With r2SCAN, we obtain for tetragonal Ni4AuGa3 in P4/mmm an elastic tensor component C11 of 259 GPa, an elastic tensor component C12 of 113 GPa, an elastic tensor component C13 of 166 GPa, an elastic tensor component C33 of 200 GPa, an elastic tensor component C44 of 83.2 GPa and an elastic tensor component C66 of 17.8 GPa.
Calculations on rhombohedral WCl3 (tungsten(III) chloride) in R-3c with LDA+U+SOC (remark: doubtful: a missing or small moment may come from starting with too little spin, or none) yield a DOS near EF (about ±0.2 eV) of 0.743 states/eV per atom.
With r2SCAN+rVV10, we obtain for hexagonal Mg2RhGe in P6_3/mmc a plasma frequency for light polarized along a of 6.23 eV, a b-axis plasma energy ħω_p of 6.23 eV, a Drude plasma frequency for E ∥ c of 1.52 eV and a maximum plasma frequency over all directions of 6.23 eV.
With r2SCAN, we obtain for Ba4(HF2)(PF6)3F4 in P-1 an electron DOS effective mass of 0.63 m_e, an effective conduction band density of states (300 K) of 1.3e+19 per cm³, a gap to the next-higher conduction band of 0.88 eV, a hole effective mass mh* of 4.2 m_e, a density-of-states mass md* for holes of 12 m_e and an effective valence band density of states (300 K) of 9.8e+20 per cm³.
With r2SCAN, we obtain for hexagonal La3RhIn2Al3 in P-62m a mean imaginary part of the interband dielectric function from 800 to 2500 nm of 32.
With HSE06, we obtain for orthorhombic RaMg2S3 in Immm a calculated Eg^dir of 3.68 eV, a calculated E_gap with SO coupling of 3.17 eV and a calculated smallest direct gap including spin–orbit coupling (SOC) of 3.66 eV.
With r2SCAN, we obtain for hexagonal Ti4ZnC3 in P6_3/mmc a bare conduction-electron plasma energy Ep of 3.24 eV, a lowest bare plasma energy over all polarisations of 1.70 eV, a lowest plasmon energy ħω_pl of 12.40 eV, an opaque-surface solar absorptance α_sol of 47 %, a daylight transmittance of a 10 nm film of 28 % and a hyperbolic bandwidth of 0.00 eV.
With HSE06, we obtain for monoclinic Y2Ni2Te3O12 in C2/m a mean AM spin splitting at the HSE06 level of 0.009 eV.
With r2SCAN shifted to the HSE06 gap, we obtain for AuSiAs in R3m a static refractive index n(0) of 3.27, a high-frequency dielectric constant of 10.7, a refractive index n (λ = 589 nm) of 3.99, a Δn(λ → ∞) of 0.289, a double refraction for 589 nm light of 0.134 and a photon energy at which the direct absorption coefficient reaches 1 μm⁻¹ of 1.97 eV.
Calculations on a Ti_Zr center (site 3 of 4) in tetragonal HfZr4C2N3 in I4mm (1 in every 20 substituted) with PBEsol yield a substitution energy E_sub of 0.27 eV.
With r2SCAN, we obtain for tetragonal NiPd4 in I4/mmm a hyperbolic bandwidth of 0.00 eV and a mean imaginary part of the interband dielectric function from 800 to 2500 nm of 49.
With r2SCAN+rVV10, we obtain for triclinic C18H18CuN8O16 in P-1 a shortest C–H distance of 1.08 angstrom, a shortest O–N distance of 1.22 angstrom, a shortest C–O distance of 1.26 angstrom, a shortest C–N distance of 1.31 angstrom, a shortest C–C distance of 1.37 angstrom and a shortest Cu–O distance of 1.93 angstrom.